At the LDA level, NaLaYAg [P4mm] shows a mean density of states in a window of roughly ±0.2 eV centred on E$_F$ of 0.967 states/eV per atom. According to r2SCAN, ordered In$_{0.5}$Al$_{0.5}$P$_{0.5}$Sb$_{0.5}$ [P2$_1$/m] (+2% (001) biaxial strain, out-of-plane dimension fixed) has a mean density of states in a window of roughly ±0.2 eV centred on E$_F$ of 0.295 states/eV per atom, a strain energy per atom of 7.172 meV/atom and a ⟨σ$_∥$⟩ (tension positive) of 2.374 GPa. At the r2SCAN on a learned potential's paths level, interstitial N diffusion in Ga$_4$As$_3$N [P$\bar{4}$3m] (path: the easiest) shows a diffusion energy barrier of 1.71 eV. According to r2SCAN+rVV10 and r2SCAN, Sr2Bi2O2Te3 [C2/m] has a frequency of the most intense Raman mode of 61 cm⁻¹, a percentage share of the strongest Raman line in the spectrum's area of 36, an absolute Raman efficiency of the dominant peak of 31000 ×10⁻⁹ per cm per sr, a summed Raman efficiency ΣS_i (all peaks) of 86000 ×10⁻⁹ per cm per sr and an average electronic permittivity ε$_{el}$ of 11.45. At the SevenNet-0 (machine-learned potential) level, Ba$_6$Bi$_2$SbBr$_3$ [C2/m] shows an isotropic aggregate V$_S$ of 1.737 km/s and a Debye temperature (elastic) of 166.2 K. According to r2SCAN, K2HfF6 [Fm-3m] has a modulus of rigidity (G) of 6.5 GPa, a modulus of elasticity of 17.4 GPa, a Poisson ratio of 0.34, a crystallographic density D$_x$ of 4.00 g/cm³, a K of 17.9 GPa and a universal anisotropy index A^U of 0.07. Experiment gives K2HfF6 (C2/c) a density of 4.76 g/cm³. According to r2SCAN, the (11-20) surface of TiTaNb2C3 [R3m] (4.7 Å film) has an E$_{surf}$ of 3.37 J m⁻². According to r2SCAN, SrSn2 [P63mc] has an average QTAIM atomic volume of Sr of 22.1 Å3 and an average QTAIM atomic volume of Sn of 39.8 Å3.